Calculated properties

[HSE06] Ir in P6₃/mmc: mean density of states in a window of roughly ±0.2 eV centred on E_F = 0.771 states/eV per atom, mean Fermi speed = 7.294 10⁵ m/s
[r²SCAN] K₂(HCO₃)F·H₂O in P2₁/m: K phonon band center = 125 cm-1, H phonon band center = 1712 cm-1, C phonon band center = 994 cm-1, O phonon band center = 449 cm-1, F phonon band center = 203 cm-1
[r²SCAN] BaMg₂In₂ in P4/mmm: lightness (L*) = 82, a* coordinate in CIELAB color space = 5, b* coordinate in CIELAB colour space = 12, C*_ab = 13
[HSE06] AgScZrSe₄ in Imma: calculated energy band gap = 0.9 eV
[r²SCAN] Ca₂ScSbO₆ in P2₁/c, point defect v_O×, O-rich: E_f = 4.7 eV
[r²SCAN] Y₂Co₅Ga₂ in R-3m: elastic stiffness constant C11 = 193 GPa, elastic stiffness constant C12 = 91.0 GPa, elastic stiffness constant C13 = 74.7 GPa, elastic stiffness constant C33 = 225 GPa, elastic stiffness constant C44 = 56.7 GPa, elastic stiffness constant C14 = 13.4 GPa
[r²SCAN] Rh₂AgSn₂ in P4/mbm: principal component of the electric field gradient at the rhodium site = 1.71 ×10²¹ V/m², (V_xx − V_yy)/V_zz at the Rh site = 0.19, principal component of the electric field gradient at the silver site = 8.35 ×10²¹ V/m², (V_xx − V_yy)/V_zz at the Ag site = 0.00, principal component of the electric field gradient at the tin site = -14.2 ×10²¹ V/m², (V_xx − V_yy)/V_zz at the Sn site = 0.34
[r2SCAN+rVV10] amorphous La₂₄.₈Hf₉.₂Ta₃O₆₃ (remark: a learned potential made the glass): density = 7.22 g/cm^3
[PBEsol] Mn₂CoNi₉ in P4/mmm, point defect Fe_Mn, substitution level 1/8: mean density of states in a window of roughly ±0.4 eV centred on E_F = 1.119 states/eV per atom, spin polarization P close to the Fermi level = -31.57 %, cell spin magnetic moment = 55.01 Bohr magnetons, highest spin moment of any atom = 3.239 Bohr magnetons
[HSE06] SrLaAuTe₂S in Cmcm: calculated minimum vertical gap between the valence and conduction bands = 1.43 eV, calculated band-gap energy (incl. SOC) = 1.29 eV, calculated smallest direct gap including spin–orbit coupling (SOC) = 1.29 eV
[r2SCAN+rVV10] cubic BaF₂(110) on orthorhombic RuSb₂(010), fit 2: W_sep = 0.290 J/m2, shortest nearest-neighbour distance across the interface = 2.15 Å, interfacial dipole shift = -1.76 eV
[vdW-DF2] LaZn₃Si(100) surface in I4mm, 4.2-Å-thick slab: mean density of states in a window of roughly ±0.2 eV centred on E_F = 0.626 states/eV per atom